DFT results

At the r²SCAN level, Ru2PtNi (Pmmm) shows a unit cell volume of 53.34 Å³ and a number of formula units Z of 1. At the SevenNet-0 (machine-learned potential) level, InSnO3 (P-31m) shows a unit-cell volume of 180.5 Å³ and a number of atoms in the cell of 10.